Calculated properties

According to r²SCAN, YPd3In2 in No. 164 has an Im ε_inter at ħω = 3 eV of 10 and an Im ε_inter at ħω = 5 eV of 6.5.

At the r²SCAN level, CeIr3B2 in No. 191 shows an Im ε_inter at ħω = 3 eV of 18 and an Im ε_inter at ħω = 5 eV of 9.5.

According to r²SCAN, TiMo5Ga2 in No. 115 has an Im ε_inter at ħω = 3 eV of 25 and an Im ε_inter at ħω = 5 eV of 11.

According to r2SCAN+rVV10, La6As3P2S in No. 12 has an Im ε_inter at ħω = 3 eV of 7.4 and an Im ε_inter at ħω = 5 eV of 7.7.